DFT results

silicon aluminum oxynitride glass (Si0.66Al0.34O1.544N0.191) by r²SCAN+rVV10 (remark: a learned potential made the glass) -> mass density 2.557 g/cc, elastic modulus (E) 96.4 GPa, mean coordination of the cations 4.07, average bond distance 1.694 Å, formation energy E_f -2.76 eV per atom
orthorhombic perovskite FeTmO3 by r²SCAN0 (remark: 4f levels left out) -> calculated E_gap 5.17 eV
MoUC2(001) (space group Pnma), 5.5 Å thick film by LDA+SOC -> work function 5.01 eV
NbTaMgBa3O9 (space group P3m1) by r2SCAN -> volume 13.7 Å^3/atom
Si5O(PO4)6 (space group R-3) by r2SCAN -> B0 88 GPa
Co2Tb3Ge4 (space group C2/m) by r2SCAN -> heat of formation -0.74 eV per atom
Mo3Pt2N (space group P4132), (310) surface by r2SCAN -> work function 4.78 eV
AgAsS (space group Pnma) by r2SCAN -> shear modulus μ 13.1 GPa, elastic modulus (E) 36.4 GPa, Poisson's ratio σ 0.39, ρ 5.08 g/cc, K 51.9 GPa, universal anisotropy 2.4